Ag6TeO8 (space group R-3), neutral Ag vacancy, 30-atom cell
functional: HSE06
N(E) within ~0.4 eV of EF: 0.273 states/eV per atom